## CsK2Fe3(P2O7)2Cl (No. 2)
r²SCAN+U results
cell volume (25 atoms): 374.0 Å³

## InAl2P3 (I-4m2)
DFT (LDA) results
cell volume: 257.6 Å³
number of formula units Z: 2
volume per atom: 21.46 Å³